First-principles data

formula & space group & functional & result \\
\hline
CoPdNi2Si2Ge2 & Pm & PBEsol & volume of the conventional unit cell (8 atoms) 104.4 Å³ \\
NiPdAs & P$\bar{6}$2m, hexagonal & optB88-vdW & volume of the conventional unit cell (Z = 3) 130.1 Å³ \\
Sc$_4$AsSe$_3$ & P$\bar{3}$m1, trigonal & PBEsol & volume of the conventional unit cell (8 atoms) 158.2 Å³; volume per atom 19.78 Å³ \\
GaIn$_5$As$_6$ & P3m1, trigonal & r2SCAN & volume of the conventional unit cell (12 atoms) 330.8 Å³; volume per atom 27.57 Å³ \\
Rh$_7$Sc$_4$Si$_6$ & Im$\bar{3}$m, cubic & PBEsol & volume of the conventional unit cell (34 atoms) 502.9 Å³; volume per atom 14.79 Å³ \\
HfTiTe4 & P2/m & rVV10 & volume of the conventional unit cell 178.0 Å³; number of formula units Z 1 \\
6R-TaS$_2$ & - & PBE+D3(BJ) & volume of the conventional unit cell (hexagonal axes) 331.8 Å³; number of formula units Z 6; volume per atom 18.43 Å³ \\
hexagonal Tm$_6$CuSb$_2$ & P-62m & r2SCAN & volume of the conventional unit cell 231.5 Å³; number of atoms in the cell 9 \\
BAl6P2As5 & Imm2 & PET-MAD-S 1.6+D3(BJ) (machine-learned potential) & volume of the conventional unit cell (Z = 2) 575.5 Å³; volume per atom 20.55 Å³ \\
TaTlCs$_2$Se$_4$ & I$\bar{4}$2m, tetragonal & HSE06 & volume of the conventional unit cell 617.9 Å³; number of atoms in the cell 16 \\
Ni5RhSe12 & C2/m & r2SCAN+rVV10 & volume of the conventional unit cell 680.0 Å³; number of atoms in the cell 36; volume per atom 18.89 Å³ \\
ordered Si$_{1.25}$Ge$_{1.75}$N$_4$ & P1, triclinic & PET-OMAD-S (machine-learned potential) & volume of the conventional unit cell 324.8 Å³; number of atoms in the cell 28 \\
TlGeCl$_3$ & R3c, rhombohedral & rev-vdW-DF2 & volume of the conventional unit cell (hexagonal axes) 870.9 Å³; number of atoms in the cell 30 \\
Ti$_2$ZrHfAs$_2$ & I4mm, tetragonal & r2SCAN & volume of the conventional unit cell 209.6 Å³; number of formula units Z 2 \\
HfBaSbP & Cm, monoclinic & HSE06 & volume of the conventional unit cell 677.7 Å³; number of atoms in the cell 24; volume per atom 28.24 Å³ \\
YNiSiN & P4/nmm & LDA & volume of the conventional unit cell 104.1 Å³; number of formula units Z 2 \\
Fe$_{12}$NdB$_6$ & R$\bar{3}$m, rhombohedral & r2SCAN & volume of the conventional unit cell (hexagonal axes) 604.2 Å³; number of atoms in the cell 57 \\
cubic SnTe & - & WC & volume of the conventional unit cell 252.2 Å³; number of formula units Z 4 \\
In$_2$AuNi$_2$ & P3m1, trigonal & r2SCAN-L & volume of the conventional unit cell (5 atoms) 86.25 Å³ \\
ordered Y$_3$Sc$_{0.5}$In$_{0.5}$N$_4$ & C2/m, monoclinic & r2SCAN & volume of the conventional unit cell (32 atoms) 448.4 Å³ \\
PdCoOS & R3m & PET-MAD-S 1.6 (machine-learned potential) & volume of the conventional unit cell (hexagonal axes, Z = 3) 151.8 Å³ \\
AgYTeSe & P2/m, monoclinic & HSE06 & volume of the conventional unit cell (8 atoms) 215.9 Å³ \\
Hf$_2$SrO$_4$F$_2$ & P2$_1$/c, monoclinic & r2SCAN+rVV10 & volume of the conventional unit cell (Z = 4) 454.0 Å³ \\
PtSe & P42/m & GFN1-xTB (tight binding) & volume of the conventional unit cell (16 atoms) 317.0 Å³ \\